Simulation summary

[r2SCAN, Reuss's bound at 300 K] rhombohedral BeHfO₃ [R3̄c]: r2SCAN Reuss-averaged bulk modulus at room temperature = 211.6 GPa
[r²SCAN] RbSeO3F [Pnma]: minimum selenium–oxygen bond distance d_min = 1.61 Å, minimum selenium–fluorine bond distance d_min = 1.78 Å, minimum rubidium–oxygen bond distance d_min = 2.93 Å